First-principles data

| crystal | space group | functional | result |
|---|---|---|---|
| KBaScSiO5 | P63/mmc | r2SCAN | cell volume V 541.8 Å³; number of formula units Z 4 |
| Al4GeO8 | C2/m | rigid-ion Morse (force field) | cell volume 248.9 Å³; number of atoms in the cell 26; volume per atom 9.571 Å³ |